Calculated properties

Calculations on a Zr atom occupying a Si lattice site neighboring a Ga atom occupying a Si lattice site in α-quartz O₂Si with r2SCAN yield a transition level above valence band (0/-1) of 0.96 eV.
Calculations on F on Se's site in SiSe2 [I-42d] with r²SCAN+rVV10 with HSE06 band edges yield a transition level above valence band (+1/0) of 1.38 eV, a transition level below conduction band (+1/0) of 1.89 eV, a transition level above valence band (0/-1) of 1.94 eV and a transition level below conduction band (0/-1) of 1.33 eV.